Computed values

1. D03 Fe3Ga in Fm-3m: LDA (VWN) (remark: doubtful: the average over energy may be far from the value at the Fermi level itself, and can even change the other way) N(E) within ~0.4 eV of EF 1.077 states/eV per atom, DOS spin polarization near EF -16.51 %